Calculated properties

Within r2SCAN, Ca₂Hf₃S₈ [#12] is found to have an RMS atomic displacement (Ca, a axis, 298 K) of 0.101 Å, an rms displacement of Ca along the b axis at 298 K of 0.110 Å, a u_rms,∥c(Ca, 298 K) of 0.113 Å, an RMS atomic displacement (Hf, a axis, 298 K) of 0.099 Å, an rms displacement of Hf along the b axis at 298 K of 0.092 Å and a u_rms,∥c(Hf, 298 K) of 0.093 Å.

Ta₄FeRh [#124] was studied in r2SCAN, where its ΔE_f equals -0.17 eV/atom.

Li₄Ca(BO₃)₂ [#58] (at 300 K) was studied in r2SCAN, where its median phonon mean free path for heat conduction equals 29 nm, its median velocity of the phonons responsible for heat conduction equals 3.5 km s⁻¹ and its κ-weighted median phonon relaxation time equals 7.1 ps.

A S_B center (site 2 of 3) in yttrium tetraboride [#127] (3.12% S) was studied in HSE06, where its density of states within about 0.4 eV of the Fermi energy equals 0.116 states/eV per atom.

Within r2SCAN, PdAu₂ [#12] is found to have a Pd-site V_zz of 0.40 ×10²¹ V/m², a size of the Pd NMR quadrupolar coupling C_Q of 6.41 MHz and a highest Pd NQR frequency of 1.90 MHz.

Within r2SCAN, the mercury ferrite(110) surface [#227] is found to have an E_surf of 1.00 J m⁻².

a SiGe (Ge fraction 0.25) (001) channel with a SiO₂ dielectric was studied in r²SCAN with HSE06 band edges (remark: the glass was annealed by switching bonds; this method missed its lab check), where its hole barrier height equals 3.54 eV.

Within PBEsol, Ga2Al2P3Sb [P3m1] is found to have a ΔE_f of -0.34 eV/atom.

Within r2SCAN, YAl2 [P63/mmc] is found to have an electronic DOS at the Fermi energy of 0.60 per eV per atom.

Li4CrW2SbO12 [P1] was studied in r²SCAN+U, where its magnetic moment equals 0.00 μ_B/atom.

As measured, SrWO4 (I41/a) has a formation enthalpy of -2.8324 eV/atom (tetragonal, 298 K). Within LAK, scheelite strontium tungstate is found to have a ΔE_f of -2.98 eV/atom.

Sr₂Ir₂ZnCd₃ [#6] was studied in r2SCAN, where its density of states within about 0.4 eV of the Fermi energy equals 0.470 states/eV per atom, its ω_max(Γ) of the simulation cell equals 198.9 cm⁻¹ and its energy of mixing ΔE_mix (reference states: SrIrZn₂ and SrIrCd₂, both in space group R3m) equals 1.494 meV atom⁻¹.